First-principles data

formula & space group & theory & average volume per atom [Å³ per atom] \\
\hline
Mn$_9$SiGe$_2$ & P-3m1, no. 164 & r2SCAN+rVV10 & 13.1 \\